First-principles data

C3 N4 Zr8 (C2/m), point defect N(i)×, 30-atom supercell, referenced to the pure elements by HSE06 (remark: doubtful: it includes the strain energy of another functional's geometry) -> formation energy -3.41 eV
L12 LaSn3, point defect V(Sn)×, Sn-rich limit by r²SCAN -> formation energy 0.48 eV
Ca3 Pt1 Zn2 (Pnma), point defect V(Pt)×, Pt-rich limit by r²SCAN -> formation energy 2.60 eV
CaPd2Au10 (P-1), neutral Au vacancy (14-fold site), 26-atom cell, from the pure elements by r²SCAN -> formation energy 0.64 eV